Simulation summary

HSE06 hybrid DFT run on BeZn3Se3Te [P3m1] finished: theoretical band gap E_g = 1.72 eV
r²SCAN + SOC run on Rb4Sb2S5 [Cm] finished: valence-band spin-splitting energy = 0.00 meV, valence-band linear Rashba/Dresselhaus spin-splitting coefficient = 0.07 eV Å, conduction band spin-splitting energy = 7 meV, SOC-induced spin-splitting parameter α (conduction band) = 0.17 eV Å